At the r2SCAN level, In$_2$Nb$_3$Cl$_9$ (space group C2/m) shows a Bader volume averaged over In sites of 32.8 Å^3, a Bader volume averaged over Nb sites of 13.8 Å^3 and a Bader volume averaged over Cl sites of 28.3 Å^3.
At the r2SCAN level, IrCuZn$_2$ (space group Cmmm) shows a Bader volume averaged over Ir sites of 18.6 Å^3, a Bader volume averaged over Cu sites of 12.2 Å^3 and a Bader volume averaged over Zn sites of 10.8 Å^3.
At the r2SCAN+rVV10 level, RbNaHfCl$_6$ (space group P-31c) shows a Bader volume averaged over Rb sites of 28.9 Å^3, a Bader volume averaged over Na sites of 9.1 Å^3, a Bader volume averaged over Hf sites of 11.4 Å^3 and a Bader volume averaged over Cl sites of 35.3 Å^3.
According to r2SCAN+rVV10, Cs2TeI4Cl2 (space group I4/mmm) has a Bader volume averaged over Cs sites of 39.7 Å^3, a Bader volume averaged over Te sites of 20.8 Å^3, a Bader volume averaged over I sites of 48.2 Å^3 and a Bader volume averaged over Cl sites of 35.1 Å^3.
According to r2SCAN, La$_2$Ni$_3$Ga$_2$ (space group Cmcm) has a Bader volume averaged over La sites of 21.5 Å^3, a Bader volume averaged over Ni sites of 17.6 Å^3 and a Bader volume averaged over Ga sites of 17.1 Å^3.
At the r2SCAN level, CaCoB$_4$ (space group Pbam) shows a Bader volume averaged over Ca sites of 10.4 Å^3, a Bader volume averaged over Co sites of 10.0 Å^3 and a Bader volume averaged over B sites of 8.9 Å^3.
According to r2SCAN, FePd$_2$Cu$_5$ (space group Pbam) has a Bader volume averaged over Fe sites of 10.8 Å^3, a Bader volume averaged over Pd sites of 15.9 Å^3 and a Bader volume averaged over Cu sites of 11.5 Å^3.
At the r2SCAN+U level, RaSrCu3AmO7 (space group Pmm2) shows a Bader volume averaged over Ra sites of 24.4 Å^3, a Bader volume averaged over Sr sites of 17.0 Å^3, a Bader volume averaged over Cu sites of 10.6 Å^3, a Bader volume averaged over Am sites of 15.4 Å^3 and a Bader volume averaged over O sites of 12.3 Å^3.